* monoclinic Mn3LiCl8 (space group C2/m): r2SCAN+U+rVV10 plasma energy 0.89 eV, vF,rms 1.22 ×10⁵ m/s, product of electrical resistivity ρ and carrier mean free path λ 80.3 ×10⁻¹⁶ Ω m², smallest intraband plasma frequency 0.25 eV, maximum Drude plasma frequency 1.15 eV, resistivity scaling figure of merit ρλ for the best axis 47.0 ×10⁻¹⁶ Ω m²
* tetragonal Pt3PdBa2As4 (space group P-4m2): DFT-r2SCAN plasma energy 3.95 eV, vF,rms 4.67 ×10⁵ m/s, product of electrical resistivity ρ and carrier mean free path λ 16.8 ×10⁻¹⁶ Ω m², smallest intraband plasma frequency 2.07 eV, maximum Drude plasma frequency 4.61 eV, resistivity scaling figure of merit ρλ for the best axis 12.3 ×10⁻¹⁶ Ω m²
* ScTi2Al5 (space group I4/mmm): DFT-r2SCAN plasma energy 3.59 eV, vF,rms 3.86 ×10⁵ m/s, product of electrical resistivity ρ and carrier mean free path λ 16.4 ×10⁻¹⁶ Ω m², smallest intraband plasma frequency 3.06 eV, maximum Drude plasma frequency 3.83 eV, resistivity scaling figure of merit ρλ for the best axis 15.0 ×10⁻¹⁶ Ω m²
* LaPdAu (space group P-62m): DFT-r2SCAN plasma energy 3.25 eV, vF,rms 4.30 ×10⁵ m/s, product of electrical resistivity ρ and carrier mean free path λ 21.8 ×10⁻¹⁶ Ω m², smallest intraband plasma frequency 3.19 eV, maximum Drude plasma frequency 3.29 eV, resistivity scaling figure of merit ρλ for the best axis 19.9 ×10⁻¹⁶ Ω m²
* ScMo3B4 (space group Amm2): DFT-r2SCAN plasma energy 3.91 eV, vF,rms 4.24 ×10⁵ m/s, product of electrical resistivity ρ and carrier mean free path λ 14.2 ×10⁻¹⁶ Ω m², smallest intraband plasma frequency 3.69 eV, maximum Drude plasma frequency 4.22 eV, resistivity scaling figure of merit ρλ for the best axis 12.5 ×10⁻¹⁶ Ω m²
* NiPd3Ga2 (space group Ibam): DFT-r2SCAN plasma energy 5.39 eV, vF,rms 5.99 ×10⁵ m/s, product of electrical resistivity ρ and carrier mean free path λ 10.6 ×10⁻¹⁶ Ω m², smallest intraband plasma frequency 5.27 eV, maximum Drude plasma frequency 5.50 eV, resistivity scaling figure of merit ρλ for the best axis 10.4 ×10⁻¹⁶ Ω m²
* monoclinic VAgSrTe3 (space group P21/m): r2SCAN+rVV10 plasma energy 1.11 eV, vF,rms 1.50 ×10⁵ m/s, product of electrical resistivity ρ and carrier mean free path λ 65.1 ×10⁻¹⁶ Ω m², smallest intraband plasma frequency 0.81 eV, maximum Drude plasma frequency 1.34 eV, resistivity scaling figure of merit ρλ for the best axis 46.7 ×10⁻¹⁶ Ω m²
* Sc2AgAu (space group P4/mmm): DFT-r2SCAN plasma energy 5.36 eV, vF,rms 5.79 ×10⁵ m/s, product of electrical resistivity ρ and carrier mean free path λ 10.2 ×10⁻¹⁶ Ω m², smallest intraband plasma frequency 5.30 eV, maximum Drude plasma frequency 5.39 eV, resistivity scaling figure of merit ρλ for the best axis 10.1 ×10⁻¹⁶ Ω m²
* tetragonal Ga4AuAg3La2 (space group P-4m2): DFT-r2SCAN plasma energy 4.92 eV, vF,rms 5.75 ×10⁵ m/s, product of electrical resistivity ρ and carrier mean free path λ 12.7 ×10⁻¹⁶ Ω m², smallest intraband plasma frequency 4.12 eV, maximum Drude plasma frequency 5.27 eV, resistivity scaling figure of merit ρλ for the best axis 11.0 ×10⁻¹⁶ Ω m²
* monoclinic ordered AgGa1.5Al0.5 (space group C2/m): DFT-r2SCAN plasma energy 5.46 eV, vF,rms 9.04 ×10⁵ m/s, product of electrical resistivity ρ and carrier mean free path λ 15.9 ×10⁻¹⁶ Ω m², smallest intraband plasma frequency 4.44 eV, maximum Drude plasma frequency 7.00 eV, resistivity scaling figure of merit ρλ for the best axis 10.6 ×10⁻¹⁶ Ω m²
* hexagonal PbYH (space group P-6m2): DFT-r2SCAN plasma energy 5.13 eV, vF,rms 9.60 ×10⁵ m/s, product of electrical resistivity ρ and carrier mean free path λ 18.1 ×10⁻¹⁶ Ω m², smallest intraband plasma frequency 2.49 eV, maximum Drude plasma frequency 6.04 eV, resistivity scaling figure of merit ρλ for the best axis 13.1 ×10⁻¹⁶ Ω m²
* Ba2Pd4InSn (space group P-3m1): DFT-r2SCAN plasma energy 4.75 eV, vF,rms 6.76 ×10⁵ m/s, product of electrical resistivity ρ and carrier mean free path λ 15.8 ×10⁻¹⁶ Ω m², smallest intraband plasma frequency 1.05 eV, maximum Drude plasma frequency 5.77 eV, resistivity scaling figure of merit ρλ for the best axis 10.8 ×10⁻¹⁶ Ω m²
* hexagonal ordered ZrAs0.5P0.5 (space group P63/mmc): DFT-r2SCAN plasma energy 3.00 eV, vF,rms 5.02 ×10⁵ m/s, product of electrical resistivity ρ and carrier mean free path λ 29.6 ×10⁻¹⁶ Ω m², smallest intraband plasma frequency 2.35 eV, maximum Drude plasma frequency 3.28 eV, resistivity scaling figure of merit ρλ for the best axis 25.6 ×10⁻¹⁶ Ω m²
* orthorhombic AlZn2Sr (space group Pnma): DFT-r2SCAN plasma energy 4.06 eV, vF,rms 6.20 ×10⁵ m/s, product of electrical resistivity ρ and carrier mean free path λ 20.3 ×10⁻¹⁶ Ω m², smallest intraband plasma frequency 3.14 eV, maximum Drude plasma frequency 4.74 eV, resistivity scaling figure of merit ρλ for the best axis 15.1 ×10⁻¹⁶ Ω m²
* HfFe4P12 (space group Im-3): DFT-r2SCAN plasma energy 0.74 eV, vF,rms 2.39 ×10⁵ m/s, product of electrical resistivity ρ and carrier mean free path λ 307 ×10⁻¹⁶ Ω m²
* rhombohedral IrLa2Ba (space group R-3m): DFT-r2SCAN plasma energy 2.22 eV, vF,rms 3.46 ×10⁵ m/s, product of electrical resistivity ρ and carrier mean free path λ 36.6 ×10⁻¹⁶ Ω m², smallest intraband plasma frequency 1.82 eV, maximum Drude plasma frequency 2.39 eV, resistivity scaling figure of merit ρλ for the best axis 32.5 ×10⁻¹⁶ Ω m²